First-principles data

Within r2SCAN+rVV10, orthorhombic Zn5Ni6La3 (space group Immm) is found to have a conventional cell volume of 464.8 Å³, a number of atoms in the cell of 28 and a volume per atom of 16.60 Å³.
orthorhombic Na5PS4Cl2 (space group Amm2) was studied in r²SCAN, where its unit-cell volume equals 574.3 Å³ and its number of atoms in the cell equals 24.
Within r2SCAN+rVV10, monoclinic V2Te3Se (space group C2/m) is found to have a unit cell volume of 586.1 Å³ and a number of formula units Z of 4.
monoclinic Pb2Sr2Ge2Sb3As (space group Cm) was studied in MACE-MPA-0 (machine-learned potential), where its volume of the unit cell equals 629.9 Å³ and its number of formula units Z equals 2.
Zn3Al13 (space group Amm2) was studied in r²SCAN, where its conventional cell volume equals 503.7 Å³ and its number of formula units Z equals 2.
hexagonal Ir3DyB2 (space group P6/mmm) was studied in r²SCAN, where its unit cell volume equals 79.92 Å³ and its number of formula units Z equals 1.
Within SevenNet-0 (machine-learned potential), rhombohedral ScGaO3 (space group R-3) is found to have a conventional cell volume (hexagonal axes) of 329.6 Å³ and a number of formula units Z of 6.
tetragonal ULiN2 (space group I41/amd) was studied in GGA-PBEsol, where its unit-cell volume (16 atoms) equals 205.9 Å³ and its volume per atom equals 12.87 Å³.
tetragonal ZnPd2Ir (space group I4/mmm) was studied in GGA-PBEsol, where its unit cell volume (8 atoms) equals 112.7 Å³.
vacancy-ordered double perovskite PtCs2Cl6 (space group Fm-3m) was studied in GGA-PBEsol, where its unit cell volume (36 atoms) equals 1055 Å³.
Within GGA-PBEsol, β-Ga2Se3 is found to have a volume of the conventional unit cell of 489.1 Å³ and a number of atoms in the cell of 20.
Within PET-OMAD-S (machine-learned potential), monoclinic GaAl3O6 (space group Cm) is found to have a volume of the conventional unit cell (20 atoms) of 195.2 Å³ and a volume per atom of 9.760 Å³.
tetragonal HgSn4SeTe4 (space group I4mm) was studied in HSE, where its conventional cell volume equals 609.1 Å³ and its number of atoms in the cell equals 20.
orthorhombic InBaLiS3 (space group Cmcm) was studied in vdW-DF3-opt2, where its unit cell volume equals 528.5 Å³ and its number of atoms in the cell equals 24.
Within r2SCAN+rVV10, orthorhombic Mo6WTa5 (space group Immm) is found to have a unit cell volume of 392.2 Å³, a number of atoms in the cell of 24 and a volume per atom of 16.34 Å³.
Within GGA-PBEsol, tetragonal CdMgSe2 (space group P-4m2) is found to have a conventional cell volume of 108.2 Å³ and a number of atoms in the cell of 4.
Within r2SCAN+rVV10, rhombohedral WZr3Se8 (space group R-3m) is found to have a unit cell volume (hexagonal axes) of 889.8 Å³ and a number of atoms in the cell of 36.
orthorhombic Ti3SrBa2O9 (space group Cmmm) was studied in PBEsol+U, where its unit cell volume equals 376.3 Å³ and its number of atoms in the cell equals 30.
Within SevenNet-l3i5 (machine-learned potential), orthorhombic NiCo5Ge3Si3 (space group Imm2) (remark: doubtful: it relaxed to a cell whose proportions differ from the given one's by over 8%) is found to have a unit cell volume (24 atoms) of 280.4 Å³ and a volume per atom of 11.68 Å³.
Within r2SCAN+U, monoclinic Cu3Ga2Se6O18 (space group P21/c) is found to have a conventional cell volume (58 atoms) of 762.7 Å³.
orthorhombic GaGd (space group Cmcm) was studied in r²SCAN, where its volume of the conventional unit cell (Z = 4) equals 195.2 Å³.
Within r²SCAN, Y11Mg9Cu4 (space group Cmmm) is found to have a volume of the unit cell of 1208 Å³ and a number of formula units Z of 2.
monoclinic Sc8C2N3 (space group C2/m) was studied in GGA-PBEsol, where its volume of the unit cell equals 376.5 Å³, its number of atoms in the cell equals 26 and its volume per atom equals 14.48 Å³.
hexagonal AlN (space group P6cc) was studied in HSEsol, where its unit cell volume equals 304.3 Å³ and its number of atoms in the cell equals 24.
Within r²SCAN, hexagonal K2O (space group P63/mmc) is found to have a cell volume (6 atoms) of 115.7 Å³.
Within PBE+D3(BJ), tetragonal ZnSnO2 (space group P4mm) is found to have a cell volume V of 67.06 Å³ and a number of formula units Z of 1.
orthorhombic RuAg (space group Pmma) was studied in GGA-PBEsol, where its unit cell volume equals 60.39 Å³, its number of formula units Z equals 2 and its volume per atom equals 15.10 Å³.
hexagonal CdGeTeSe (space group P-6m2) was studied in vdW-DF-C09, where its cell volume (8 atoms) equals 272.5 Å³ and its volume per atom equals 34.06 Å³.
orthorhombic FeLa2O4 (space group Cmce) was studied in PBE+U, where its volume of the unit cell (Z = 4) equals 406.6 Å³.
Within GGA-PBEsol, InGa (space group P21/m) is found to have a unit-cell volume of 87.03 Å³ and a number of formula units Z of 2.
Within PET-OMAD-S (machine-learned potential), tetragonal In12AuPtSr2 (space group I4/mmm) is found to have a volume of the conventional unit cell (32 atoms) of 827.4 Å³ and a volume per atom of 25.86 Å³.
Within GGA-PBEsol, cubic MoV (space group Fd-3m) is found to have a volume of the conventional unit cell (16 atoms) of 225.4 Å³ and a volume per atom of 14.09 Å³.